[DFT-HSE06] Sr2Cu3O4Cl2 (space group I4/mmm), (103) surface, ending in half a plane of Cu over O2Cl, from the bulk band edges: surface ionization potential (IP) = 5.41 eV
[DFT-r2SCAN] PdAu2O4 (space group P4/ncc), at 300 K (remark: metallic, and in good metals electrons carry most of the heat; the lattice part leaves out scattering by electrons, so may be too high): κL along a = 12 W/m·K, lattice thermal conductivity along the b axis = 12 W/m·K, lattice part of the thermal conductivity along c = 23 W/m·K
[DFT-r2SCAN] Ti₆NiC₄ (space group C2/m): V/N = 12.2 A^3/atom
[DFT-r2SCAN] SrScAsH2 (space group Cmcm), at 300 K: cubic anharmonic force as a percentage of the harmonic force at classical thermal displacements = 19, percentage share of four-phonon interactions in the scattering of heat-conducting phonons = 8, coherence contribution to lattice thermal conductivity in percent = 1